First-principles data

DFT (r2SCAN) predicts that α-BaZrP2O8 (#12) has a computed direct-gap volume deformation potential aV of -1.24 eV and a bulk modulus B of 52.6 GPa.

r2SCAN+rVV10 gives C2/m ZnV2O6(001) on R-3c Al2O3(01-12) a W_sep of 1.43 J m-2, a shortest interfacial contact distance of 1.82 Å and an interface dipole (ID) of -0.714 eV.

DFT (r2SCAN) gives InRh5V4 (#123) a mean interband ε″ (800–2500 nm) of 50.

r2SCAN with HSE06 band edges gives PtBi on ZnO(000-1) (remark: this method failed its lab check) a Schottky barrier height for electrons of 0.81 eV and a Schottky barrier height for holes of 1.69 eV.